DFT results

[r2SCAN] cubic ReTcO₆ (Fm3̄m): formation enthalpy = -1.62 eV per atom
[r²SCAN+rVV10] cubic TeSnO₄ (P2₁3): formation enthalpy = -1.02 eV per atom